Computed values

GaIn2BSb4 [Pmm2] was studied in GGA-PBEsol, where its volume of the unit cell (8 atoms) equals 227.0 Å³ and its volume per atom equals 28.38 Å³.
LaMnON [R-3m] was studied in r²SCAN, where its unit cell volume (hexagonal axes) equals 359.5 Å³ and its number of atoms in the cell equals 24.
Within r²SCANh, ordered MnAs2.5P1.5 [P1] is found to have a cell volume V of 165.1 Å³ and a number of atoms in the cell of 10.
ZrPbO3 [R3c] was studied in r²SCAN+rVV10, where its unit cell volume (hexagonal axes) equals 429.6 Å³, its number of formula units Z equals 6 and its volume per atom equals 14.32 Å³.
CuAu-ordered GaAlAs2 [P-4m2] was studied in GGA-PBEsol, where its cell volume (4 atoms) equals 91.07 Å³ and its volume per atom equals 22.77 Å³.
AuPd5 [Cmmm] was studied in EAM (force field), where its unit cell volume (12 atoms) equals 181.1 Å³.
ordered Sc0.4In0.6N [R3m] was studied in r²SCAN, where its volume of the conventional unit cell (hexagonal axes, 30 atoms) equals 453.3 Å³.
Within HSE06+D3(BJ), Mo2TaS3Se3 [Cm] is found to have a unit cell volume of 326.2 Å³, a number of formula units Z of 2 and a volume per atom of 18.12 Å³.
Within GGA-PBEsol, NaGaSe2S [Cm] (remark: doubtful: it relaxed to a cell whose proportions differ from the given one's by over 8%) is found to have a unit cell volume of 232.5 Å³ and a number of atoms in the cell of 10.
RbBaCO3F [P-6m2] was studied in r²SCAN, where its cell volume (7 atoms) equals 133.6 Å³.
Hg2KRb3O4 [Amm2] was studied in GGA-PBEsol, where its unit cell volume equals 468.5 Å³ and its number of formula units Z equals 2.
Within LDA, BiMgSrI [R-3m] is found to have a volume of the unit cell (hexagonal axes, 24 atoms) of 837.7 Å³.
Ag16PdSn7Se16S8 [P1] was studied in r²SCAN+rVV10, where its volume of the unit cell (48 atoms) equals 1217 Å³.
Within AM05, CuAuSc2Ge2 [P3m1] is found to have a cell volume of 102.7 Å³ and a number of formula units Z of 1.
Al2GaAsP2 [I-4m2] was studied in HSE06, where its conventional cell volume (Z = 2) equals 255.2 Å³ and its volume per atom equals 21.26 Å³.
WNb3Te2S2Se4 [Pm] was studied in rev-vdW-DF2, where its conventional cell volume (12 atoms) equals 266.6 Å³.
Within r²SCAN+U+rVV10, TiLi2NaBr6 [P1] is found to have a cell volume V (Z = 1) of 249.3 Å³.
Al4CuPt [P4/mmm] was studied in PET-MAD-S 1.6 (machine-learned potential), where its cell volume V equals 99.94 Å³ and its number of atoms in the cell equals 6.
Zn4CaTe5 [I-4m2] was studied in PET-OMAD-S (machine-learned potential), where its unit cell volume (20 atoms) equals 611.0 Å³ and its volume per atom equals 30.55 Å³.
TiBaO3 [P6_3/mmc] was studied in r²SCAN, where its unit cell volume (Z = 4) equals 271.8 Å³ and its volume per atom equals 13.59 Å³.
GaNiCo2 [P4/mmm] was studied in r²SCAN, where its unit-cell volume (Z = 1) equals 45.72 Å³.
ordered TiCuSiAs0.5P0.5 [P4mm] was studied in PET-OMat-S (machine-learned potential), where its cell volume V (8 atoms) equals 113.9 Å³.
GeSi2N4 [P2_1/m] was studied in PET-MAD-S 1.6 (machine-learned potential), where its volume of the unit cell equals 153.9 Å³, its number of formula units Z equals 2 and its volume per atom equals 10.99 Å³.
Al4NiCuRh6 [I4/mmm] was studied in SevenNet-0 (machine-learned potential), where its unit cell volume (Z = 2) equals 324.5 Å³.